DFT results

According to PET-OMAD-S (machine-learned potential), Ag2 B1 Mg2 Pt4 (space group I4/mmm) has a unit cell volume (18 atoms) of 269.6 Å³ and a volume per atom of 14.98 Å³.
At the SOGGA11 level, normal spinel magnesium orthostannate (space group Fd-3m) shows a unit cell volume (Z = 8) of 648.1 Å³ and a volume per atom of 11.57 Å³.
According to DFT (r2SCAN), Cu2 Ge4 La3 (space group C2/m) has a unit cell volume of 404.3 Å³ and a number of atoms in the cell of 18.
According to PET-OMat-S (machine-learned potential), Sr2Ca2Pt2Pd (space group R3m) has a unit cell volume (hexagonal axes) of 563.1 Å³ and a number of atoms in the cell of 21.
At the DFT-PBEsol level, Al2 As3 Ga1 (space group I-4m2) shows a unit cell volume (Z = 2) of 273.5 Å³.
According to HSEsol, As16 Ba7 Pb1 S32 (space group P1) has a unit cell volume (56 atoms) of 1464 Å³.
According to DFT (r2SCAN), Na2HfF6 (space group P21/c) has a unit cell volume (Z = 4) of 457.9 Å³ and a volume per atom of 12.72 Å³.
At the PET-OMAD-S (machine-learned potential) level, tungsten dioxide (space group P2$_{1}$/c) shows a unit cell volume of 118.6 Å³, a number of atoms in the cell of 12 and a volume per atom of 9.881 Å³.
According to SevenNet-l3i5 (machine-learned potential), Au1 Li1 (space group P6$_{3}$/mmc) has a unit cell volume (4 atoms) of 78.07 Å³.
At the DFT-PBE level, Ag1 Ti1 (space group P-6m2) shows a unit cell volume of 34.60 Å³, a number of atoms in the cell of 2 and a volume per atom of 17.30 Å³.
According to MACE-MPA-0+D3(BJ) (machine-learned potential), ordered ZnSe$_{0.75}$Te$_{0.25}$ (space group I-42m) has a unit cell volume of 386.5 Å³ and a number of atoms in the cell of 16.
According to DFT (r2SCAN), Al1 Co2 Cu2 Ga1 Ti2 (space group P-4m2) has a unit cell volume (8 atoms) of 101.5 Å³.